First-principles data

| formula | symmetry | system | theory | remark | result |
|---|---|---|---|---|---|
| L12 Fe3Pt | - | biaxially strained by +1.2% in the (110) plane | r2SCAN | - | frequency of the lowest Γ-point optical mode (negative values denote imaginary frequencies) 113.3 cm⁻¹ |
| Pd5GeSi | P4/mmm | - | r2SCAN | - | single-crystal elastic constant C11 245 GPa; single-crystal elastic constant C12 164 GPa; single-crystal elastic constant C13 132 GPa; single-crystal elastic constant C33 256 GPa; single-crystal elastic constant C44 74.5 GPa; single-crystal elastic constant C66 95.1 GPa |
| indium gallium zinc oxide | P2/m | F_O–N_O, atomically ordered alloy | HSE06 | - | net spin magnetic moment m_s at defect charge +3 1 μB; net spin magnetic moment m_s at defect charge +1 1 μB; net spin magnetic moment m_s at defect charge 0 0 μB |
| CsSrCO3F | P-6m2 | biaxially strained by -2% in the (11-20) plane | HSE06 | - | length of lattice vector a 5.338 Å; c 4.856 Å; calculated density 4.078 g/cm^3; mean nearest-neighbour (NN) spacing 1.855 Å; distance from strontium to the closest atom in its first coordination shell 2.428 Å; longest Sr–X distance (X = first-shell neighbor) 2.751 Å |
| TaNi6Sn | P4/mmm | - | HISS | - | frequency of the lowest Γ-point optical mode (negative values denote imaginary frequencies) 117.9 cm⁻¹ |
| Sr3Cu2AgAs3 | R32 | - | HSE06 | - | average volume per atom 24 Å³ per atom |
| SrInF5 | P-1 | - | PBEsol | - | B_0 49 GPa |
| N substituting for C at the SiO2/4H-SiC(0001) interface | - | 2D concentration of 1.74×10¹⁴ atoms per cm² | r2SCAN | a nearly equal site gives another shift; a lone dopant may differ; an idealized interface; this method failed its lab check | E(X_C, interior of 4H-SiC) − E(X, main interface site) 0.08 eV; energy change on moving the impurity from the main interface site to a substitutional C site in the sixth atomic plane of 4H-SiC 0.05 eV; ΔE(X_C, 4th atomic layer of 4H-SiC) vs. main interface site 0.03 eV; E(X_C, second atomic layer, 4H-SiC) − E(main interface site) 0.00 eV |
| Rh3PdGe4 | Pm | - | r2SCAN | - | single-crystal elastic constant C46 -2.7 GPa |
| glassy SiO2–TiO2–Al2O3–ZrO2 (63.5 mol% SiO2, 26 mol% TiO2, 4.2 mol% Al2O3, 6.2 mol% ZrO2) | - | - | r²SCAN+rVV10 | a learned potential made the glass | mass density (ρ) 2.82 g/cm^3 |
| α-Ga2O3(0001) with a MoNi3 overlayer | - | - | r²SCAN with HSE06 band edges | this method failed its lab check | n-type Schottky barrier height 1.05 eV; p-type Schottky barrier height 3.58 eV |
| Ca2MgIr4Sn3 | P-4m2 | - | r2SCAN | - | G 28.8 GPa; Young's modulus of elasticity 79.6 GPa; Poisson ratio 0.38; calculated density 9.77 g/cm^3; bulk modulus B 111 GPa; universal anisotropy factor A_U 0.59 |
| La4Ag2Au3 | C2/m | - | r2SCAN | - | average QTAIM atomic volume of La 23.8 Å^3; average QTAIM atomic volume of Ag 26.2 Å^3; average QTAIM atomic volume of Au 29.7 Å^3 |
| BaZn3V2O8(OH)2 | R-3m | electrons | r²SCAN + SOC | - | (S²σ/τ)_max at T = 300 K 12 ×10¹⁰ W/(m K² s); (S²σ/τ)_max at T = 600 K 12 ×10¹⁰ W/(m K² s); (S²σ/τ)_max at T = 900 K 11 ×10¹⁰ W/(m K² s) |
| Y2Pd5Ge3 | Cmc21 | - | r2SCAN | - | Drude plasma energy ħΩ_p 2.35 eV; rms Fermi velocity ⟨v_F²⟩^(1/2) 3.13 ×10⁵ m/s; ρ_0λ product 29.7 ×10⁻¹⁶ Ω m²; plasma frequency along the direction where it is lowest 1.13 eV; Drude plasma energy (maximum over directions) 3.39 eV; ρ_0λ along the best axis 15.2 ×10⁻¹⁶ Ω m² |
| LaRuPbSi | P21/m | - | PBEsol | - | DOS within ~0.4 eV of E_F 0.465 states/eV per atom |
| scheelite-type lutetium vanadate | I41/a | point defect v_Lu | HSE06 | further charges may be stable | (+3/+2) CTL below the CBM 3.97 eV; (+2/+1) CTL below the CBM 3.06 eV; (+1/−1) CTL above the VBM 1.51 eV; (+1/−1) CTL below the CBM 2.66 eV |
| BaSeF | C2/m | anion: Se | r2SCAN | - | reaction energy for hydrolysis to H2Se 0.39 eV per H₂O |
| Sr2Mg2Au | C2/c | - | r2SCAN | metallic, and in good metals electrons carry most of the heat | ratio of bulk modulus to shear modulus 2.70; longitudinal sound velocity 3.09 km s⁻¹; transverse sound velocity 1.54 km s⁻¹; average sound speed v_avg 1.73 km s⁻¹; Debye temp. 164 K; minimum phonon thermal conductivity 0.35 W m⁻¹ K⁻¹ |
| Li2Fe(HPO4)(PO4) | P21 | - | r²SCAN+U | - | energy above hull (E_hull) 0.0 meV/atom; calculated density 3.08 g/cm^3 |
| BiGeTe3 | P-31m | valence-band holes | r²SCAN + SOC | The undoped crystal's own electrons and holes change the coefficient by 10 μV/K or more up to 10¹⁸ per cm³ at 300 K, up to 10¹⁹ at 600 K and up to 10²⁰ at 900 K, and the second set's often at heavier doping and lower temperature too. Those values, of which some even have their sign reversed, hang on the gap, and on giving electrons and holes the same relaxation time. r2SCAN usually makes a gap too narrow. HSE06 gives these bands a gap of 0.08 eV | peak relaxation-time-normalized power factor at 300 K with S at least 100 μV K⁻¹ in absolute value 7.5 ×10¹⁰ W/(m K² s); peak relaxation-time-normalized power factor at 600 K with S at least 100 μV K⁻¹ in absolute value 23 ×10¹⁰ W/(m K² s) |
| Mn2Fe | P-62m | - | r2SCAN | - | resistivity–mean free path product along the worst axis 21.2 ×10⁻¹⁶ Ω m²; transport spin polarization 97 % |
| TaNbNiRh | P4mm | - | r2SCAN | - | per-atom electron population of the occupied Rh(4d) states 8.3; Rh 4d-band center vs. E_F (occupied states) -3.10 eV |
| BiVO4 | Pbcn | (010) surface, 17.8 Å film | r2SCAN | - | surface IP 7.7 eV |